First-principles data

[DFT (PBEsol)] SnGe3 (R3m): unit cell volume (hexagonal axes) = 618.0 Å³, number of formula units Z = 6
[vdW-DF2] CdPdMn2Sb2 (Pm) (remark: doubtful: the cells may differ in a second way, such as a distortion that only some of them made, so their differences needn't come from the stated change): unit cell volume (Z = 2) = 286.3 Å³, volume per atom = 23.85 Å³
[DFT-LDA] AgLi5 (P-62m): unit cell volume = 97.84 Å³, number of atoms in the cell = 6
[r2SCAN+D4] hexagonal Ni2P: unit cell volume = 97.02 Å³, number of formula units Z = 3
[DFT (r2SCAN)] Nb2WMoC4 (P3m1): unit cell volume = 87.58 Å³, number of formula units Z = 1, volume per atom = 10.95 Å³
[optB88-vdW] Ni4Fe (I4/m): unit cell volume = 109.7 Å³, number of formula units Z = 2, volume per atom = 10.97 Å³
[MACE-MPA-0 (machine-learned potential)] Ga2Te3 (Imm2): unit cell volume (10 atoms) = 326.1 Å³
[DFT (PBEsol)] ScHf2As (Cmcm): unit cell volume (Z = 4) = 318.2 Å³
[r2SCAN+rVV10] AuCoSi2 (Pmn21): unit cell volume (Z = 2) = 111.1 Å³
[DFT (r2SCAN)] VNbO4 (C2/m): unit cell volume = 305.4 Å³, number of formula units Z = 4
[SevenNet-0 (machine-learned potential)] NaHNb2O6 (R3): unit cell volume (hexagonal axes) = 370.5 Å³, number of atoms in the cell = 30
[r2SCAN+rVV10] HgBaSe (P63/mmc): unit cell volume = 185.6 Å³, number of formula units Z = 2
[DFT (PBEsol)] ScLaAs2 (P4/mmm): unit cell volume = 98.48 Å³, number of formula units Z = 1
[PET-OMAD-S (machine-learned potential)] TaP (I41md): unit cell volume (Z = 4) = 123.6 Å³, volume per atom = 15.45 Å³
[HISS] TaAsO (P21/c): unit cell volume = 182.4 Å³, number of formula units Z = 4, volume per atom = 15.20 Å³
[PET-OMat-S (machine-learned potential)] TiVHg (I4mm): unit cell volume = 103.1 Å³, number of formula units Z = 2, volume per atom = 17.18 Å³
[r2SCAN+D3(BJ)] GaGeP (P3m1): unit cell volume (6 atoms) = 125.1 Å³
[DFT (r2SCAN)] RbNiVS3 (P21/m): unit cell volume = 250.6 Å³, number of atoms in the cell = 12
[r2SCAN+rVV10] ScMgSbO5 (C2/c): unit cell volume = 728.3 Å³, number of atoms in the cell = 64
[DFT (r2SCAN)] AuPt5P (P4/mmm): unit cell volume = 109.2 Å³, number of atoms in the cell = 7
[DFT-LDA] ordered Ge0.5Si0.5O2 (C2): unit cell volume = 355.7 Å³, number of atoms in the cell = 24
[MACE-MPA-0 (machine-learned potential)] WNa2O4 (R-3): unit cell volume (hexagonal axes) = 2472 Å³, number of atoms in the cell = 126, volume per atom = 19.62 Å³
[PET-MAD-S 1.6 (machine-learned potential)] GeSi6C (Amm2): unit cell volume (16 atoms) = 281.8 Å³
[PET-OMat-S+D3(BJ) (machine-learned potential)] BiAgS2 (R-3m): unit cell volume (hexagonal axes, Z = 3) = 336.4 Å³